According to r2SCAN+SOC, BiAsTe3 (P21/m) (remark: doubtful: it includes the strain energy of another functional's geometry) has a ΔHf of -0.03 eV/atom.
According to Boltzmann equation in r2SCAN, YWN2 (Pnma) (remark: without scattering by electrons; metallic, and in good metals electrons carry most of the heat; the lattice part leaves out scattering by electrons, so may be too high) has a κL anisotropy (max/min) at 300 K from the r²SCAN phonon BTE of 2.04, a minimum over directions of the lattice thermal conductivity κl at 300 K from r2SCAN Boltzmann transport of 16.99 W/m-K and a r2SCAN direction-averaged lattice thermal conductivity κL at 300 K of 23.12 W/m-K.
According to r2SCAN+U, FeGe(BO3)2 (P-1) (evaluated at temperature T = 300 K) has a cubic anharmonic force as a percentage of the harmonic force at classical thermal displacements of 12, a four-phonon scattering as a percentage of all scattering of heat-carrying phonons of 4 and a tunnelling contribution as a percentage of thermal conductivity of 2.
Experiment gives CdI2 (phase not stated) a refractive index of 2.7 (at 600 nm). At the r2SCAN and r2SCAN+rVV10 level, 6H-CdI2 (P3m1) shows an ordinary refractive index of 2.257 and a refractive index nc (E ∥ c) of 2.078.
At the r2SCAN+rVV10 level, a film of cubic ZnGa2O4 (110) on perovskite GdScO3 (001) shows an interfacial work of separation of 2.60 J m⁻² and a shortest nearest-neighbour distance across the interface of 1.82 Å.
According to r2SCAN, MgRhGa2 (P21/c) has a bare conduction-electron plasma energy Ep of 2.50 eV, a smallest principal value of unscreened ħω_p of 2.02 eV, a position of the lowest plasmon resonance of 15.36 eV, a solar-weighted absorptance of an optically thick sample of 46 %, a VLT (10 nm film) of 22 % and a hyperbolic window width of 0.00 eV.
According to r2SCAN, Ba6Cu11F34 (P-1) has an elastic stiffness C24 of 10.1 GPa, an elastic stiffness C25 of 3.9 GPa, an elastic stiffness C26 of -0.6 GPa, an elastic stiffness C34 of 1.6 GPa, an elastic stiffness C35 of 10.3 GPa and an elastic stiffness C36 of 2.9 GPa.
According to PET-OMat-S (machine-learned potential), CaLa3Fe4C4 (I4mm) has a ΔHf of -0.21 eV/atom.
According to r2SCAN, NaTiO(AsO4) (P21/c) has an absolute value of the nuclear quadrupole coupling constant of titanium of 57.5 MHz, a highest NQR transition frequency for Ti of 12.3 MHz, a principal EFG component Vzz at the As site of -1.40 ×10²¹ V/m², an EFG asymmetry (As) of 0.39, an absolute value of the nuclear quadrupole coupling constant of arsenic of 10.6 MHz and a highest NQR transition frequency for As of 5.41 MHz.
According to r2SCAN+rVV10, Ba3InS4Cl (I4/mcm) (evaluated at temperature T = 300 K) has a median MFP of heat-carrying phonons of 10 nm, a thermal-conductivity-weighted median phonon group velocity of 2.0 km s⁻¹ and a median phonon lifetime (heat-carrying modes) of 3.8 ps.
At the r2SCAN level, Sc2CuIn (P4/mmm) shows a CIELAB lightness L* of 75, an a* coordinate in CIELAB color space of 1, a yellowness (b*) of 4 and a chroma (C*ab) of 4.
According to r2SCAN, CrSbSe2 (R-3m) has an ε′(633 nm) of 7.5 and a dielectric loss factor ε″ at 633 nm wavelength of 18.
According to r2SCAN+rVV10, a film of orthorhombic GeSe (001) on orthorhombic Y3TaO7 (100) has an interfacial work of separation of 1.11 J m⁻², a shortest nearest-neighbour distance across the interface of 1.87 Å and an interfacial dipole energy of 2.62 eV.
At the GW (G₀W₀@HSE06) level, CrMoO4 (Cmmm) shows a calculated VBM–CBM gap of 1.10 eV.
According to r2SCAN with HSE06 band edges, lithium substituting for beryllium in K2Na4Be2O5 (P42/mnm) (remark: further charges may be stable) has an emission bandwidth at 300 K for electron capture by a center of charge 0 of 0.61 eV.
According to r2SCAN+rVV10, ScIn5O8 (R-3m) has a V/N of 13.7 Å3/atom.
At the r2SCAN level, CrCoRh (Cmcm) shows a ⟨V_Bader⟩(Cr) of 10.2 Å3, a ⟨V_Bader⟩(Co) of 11.7 Å3 and a ⟨V_Bader⟩(Rh) of 16.3 Å3.
According to GW (G₀W₀@r2SCAN), Sr2FeSbO6 (I4/m) has a calculated direct band gap of 3.07 eV, a calculated Eg^SOC of 3.08 eV, a Z(VBM) of 0.73 and a Z factor at the conduction band edge of 0.65.
At the r2SCANh level, Hg2Zn3Se4Te (R3m) (at 4 GPa) shows a V/N of 24.8 Å3/atom.
According to r2SCAN, Na2Zn3Al (R-3m) has a bulk modulus B of 44 GPa.
At the HSE12s level, GeSn6C (P3m1) shows a V/N of 28.3 Å3/atom.
According to HSE06+SOC, the interface of GaAs with GaSb0.0625As0.9375, pseudomorphic on GaSb0.0625As0.9375(001) has an electron barrier from the first layer into the second layer of -0.0570 eV, a hole barrier from the first layer into the second layer of -0.0707 eV, a calculated energy gap of the first layer of 1.23 eV and a calculated energy gap of the second layer of 1.11 eV.
According to r2SCAN, Ni7SiAs2P2 (I4/mmm) has a shortest Ni–P distance of 2.18 Å, a shortest Ni–As distance of 2.38 Å and a shortest Ni–Si distance of 2.43 Å.
At the r2SCAN+rVV10 level, Cs2BeTiS4 (Fddd) shows a hole effective mass along a of 0.70 m0, an effective mass of holes in the b direction of 1.9 m0 and a hole effective mass along c of 36 m0.
At the r2SCAN with HSE06 band edges level, LaGe on GaAs(001) (remark: this method failed its lab check) shows an n-type Schottky barrier height of 0.36 eV and a p-type Schottky barrier height of 0.86 eV.
At the r2SCAN+rVV10 level, GeTeSe (P1) (evaluated at temperature T = 600 K) shows a median MFP of heat-carrying phonons of 6.0 nm, a thermal-conductivity-weighted median phonon group velocity of 1.5 km s⁻¹ and a median phonon lifetime (heat-carrying modes) of 4.0 ps.
According to r2SCAN+U, Ba2CoWO6 (Fm-3m) (at 600 K) has a cubic anharmonic force as a percentage of the harmonic force at classical thermal displacements of 23, a four-phonon scattering as a percentage of all scattering of heat-carrying phonons of 15 and a tunnelling contribution as a percentage of thermal conductivity of 14.
According to r2SCAN, SrPbGeO4 (P212121) (at 300 K) has a lattice thermal conductivity κL in the a direction of 1.5 W/m-K, a lattice thermal conductivity along [010] of 1.4 W/m-K and a phonon thermal conductivity parallel to c of 1.7 W/m-K.
According to r2SCAN, MoRu (Cmmm) has an unscreened plasma frequency of 5.06 eV, a root-mean-square Fermi velocity of 5.54 ×10⁵ m/s, an electrical resistivity times electron MFP of 11.7 ×10⁻¹⁶ Ω m², a smallest principal plasma frequency of 4.29 eV, a maximum plasma frequency of 5.81 eV and a ρλ product along the best axis of 8.44 ×10⁻¹⁶ Ω m².
At the r2SCAN+rVV10 level, Fm-3m Ag(111) on F-43m ZnS(111)A (remark: this method failed a lab check: work of separation) shows an interfacial work of separation of 0.840 J m⁻².
At the r2SCAN+SOC level, holes in Ca2Si5N8 (Cc) shows a Seebeck coefficient S at T = 600 K and doping concentration 1e+18 cm⁻³ of 753 μV K⁻¹, a Seebeck coefficient S at T = 600 K and doping concentration 1e+19 cm⁻³ of 554 μV K⁻¹, a Seebeck coefficient S at T = 600 K and doping concentration 1e+20 cm⁻³ of 356 μV K⁻¹ and a Seebeck coefficient S at T = 600 K and doping concentration 1e+21 cm⁻³ of 158 μV K⁻¹.
According to r2SCAN, lanthanum orthotellurate (P212121) (evaluated at temperature T = 300 K) has a median MFP of heat-carrying phonons of 44 nm, a thermal-conductivity-weighted median phonon group velocity of 2.5 km s⁻¹ and a median phonon lifetime (heat-carrying modes) of 15 ps.